Calculated properties

[r²SCAN] Sc4PTe4 in I4/m: volume of the unit cell (Z = 2) = 480.5 Å³
[rev-vdW-DF2] Ti5SSe8Te in P3m1: unit cell volume = 325.1 Å³, number of formula units Z = 1, volume per atom = 21.67 Å³
[HISS] intermetallic Mg8HfZr3Pb4 in I4/mmm: unit cell volume = 695.9 Å³, number of atoms in the cell = 32, volume per atom = 21.75 Å³
[HSE06] tantalum oxynitride in Pca2_1: conventional cell volume = 124.0 Å³, number of atoms in the cell = 12, volume per atom = 10.33 Å³